## ZrSe2 (#166)
rev-vdW-DF2 results
cell volume V (hexagonal axes, 18 atoms): 460.1 Å³

## Sc4In3N7 (#12)
SevenNet-l3i5 (machine-learned potential) results
cell volume V: 342.1 Å³
number of formula units Z: 2

## W2MoSnS8 (#187)
PBE+D3(BJ) results
cell volume V: 221.0 Å³
number of formula units Z: 1
volume per atom: 18.42 Å³

## Ba4SbTe2I (#22)
DFT (r2SCAN) results
cell volume V (32 atoms): 1425 Å³
volume per atom: 44.53 Å³

## In2GaBSb3P (#25)
DFT-PBEsol results
cell volume V: 208.9 Å³
number of atoms in the cell: 8
volume per atom: 26.11 Å³

## C17H13F3O5S (#2)
rVV10 results
cell volume V: 786.8 Å³
number of atoms in the cell: 78
volume per atom: 10.09 Å³

## LiPbN (#131)
DFT-PBEsol results
cell volume V: 99.49 Å³
number of formula units Z: 2

## SnOS (#10)
r2SCAN+rVV10 results
cell volume V: 1251 Å³
number of atoms in the cell: 72

## GeSi3O8 (#81)
DFT (r2SCAN) results
cell volume V: 180.1 Å³
number of formula units Z: 1
volume per atom: 15.01 Å³

## RbSbO2 (#15)
r2SCAN+rVV10 results
cell volume V (Z = 4): 322.7 Å³

## VSe (#194)
hybrid DFT (HSE06) results
remark: not the ground state
cell volume V (4 atoms): 77.69 Å³
volume per atom: 19.42 Å³

## BaAlSiF (#129)
DFT (LDA) results
cell volume V (Z = 2): 164.4 Å³

## Cu3Ir4Ge2 (#164)
rVV10 results
cell volume V: 127.2 Å³
number of formula units Z: 1

## WSn3S4Se4 (#160)
DFT (r2SCAN) results
cell volume V (hexagonal axes): 907.1 Å³
number of formula units Z: 3

## SrCuOS (#6)
DFT (LDA) results
cell volume V (Z = 2): 133.6 Å³

## CuAu3ZnGa (#11)
DFT (r2SCAN) results
cell volume V (12 atoms): 189.4 Å³
volume per atom: 15.78 Å³

## Mg2Hg3Se5 (#119)
DFT (r2SCAN) results
cell volume V: 562.0 Å³
number of formula units Z: 2
volume per atom: 28.10 Å³

## Sc8Cu2In (#12)
DFT (r2SCAN) results
cell volume V (Z = 2): 473.4 Å³

## GaBNP (P-6m2)
PET-OMat-S+D3(BJ) (machine-learned potential) results
cell volume V: 62.88 Å³
number of formula units Z: 1

## MgCoBO4 (#37)
PBE+U results
cell volume V (Z = 8): 652.4 Å³

## TaV2 Laves phase (#227)
mBEEF results
cell volume V (24 atoms): 352.0 Å³

## ZnCN2 (I-42d)
hybrid DFT (HSE06) results
cell volume V: 431.5 Å³
number of formula units Z: 8
volume per atom: 13.48 Å³

## 2H beta-GaSe
PET-OMat-S+D3(BJ) (machine-learned potential) results
cell volume V: 194.8 Å³
number of formula units Z: 4
volume per atom: 24.35 Å³

## ZnBeTe2 (#122)
hybrid DFT (HSE06) results
cell volume V: 407.0 Å³
number of formula units Z: 4
volume per atom: 25.44 Å³

## CuF3 (#182)
DFT (r2SCAN) results
cell volume V (Z = 2): 84.89 Å³
volume per atom: 10.61 Å³

## Tc7SiO24 (#148)
DFT (r2SCAN) results
cell volume V (hexagonal axes): 1136 Å³
number of atoms in the cell: 96
volume per atom: 11.83 Å³

## PdRh2Ga3 (P4/mmm)
DFT-PBEsol results
cell volume V (6 atoms): 82.56 Å³

## double perovskite Cs2NaScBr6 (Fm-3m)
DFT (r2SCAN) results
cell volume V (40 atoms): 1365 Å³

## Sr3MoS6 (C2/m)
DFT-PBEsol results
cell volume V: 491.3 Å³
number of formula units Z: 2
volume per atom: 24.56 Å³

## alpha-La2S3
HSEsol results
cell volume V: 486.2 Å³
number of formula units Z: 4

## K2MgI4 (#139)
LAK results
cell volume V (14 atoms): 594.2 Å³

## TiCo2Sn2 (#59)
DFT (r2SCAN) results
cell volume V (Z = 2): 164.2 Å³